Calculated properties

At the Boltzmann equation in r2SCAN, with As's mass set to 31 level, Zn2Ge2AsP3 (C2) (temperature: 300, mass of: As, mass: 31.0) shows a share of κ_lat due to interband phonon tunnelling at 300 K (r2SCAN, Boltzmann equation, mass substitution on one element) of 0.29 %, a four-phonon scattering fraction for heat-carrying modes at 300 K from the Boltzmann transport equation with r2SCAN and an altered atomic mass for one element of 9.1 %, a κ-weighted median phonon MFP at 300 K with mass substitution on one element (Boltzmann transport, r2SCAN meta-GGA) of 441.7 nm, an a-axis lattice thermal conductivity κ_lat at 300 K with mass substitution on one element (r2SCAN, phonon BTE) of 38.26 W m⁻¹ K⁻¹, a b-axis lattice thermal conductivity at 300 K (BTE, r2SCAN) with the atomic mass of one element changed of 34.58 W m⁻¹ K⁻¹ and a c-axis lattice thermal conductivity at 300 K from the Boltzmann transport equation in r2SCAN with the atomic mass of one element altered of 38.03 W m⁻¹ K⁻¹.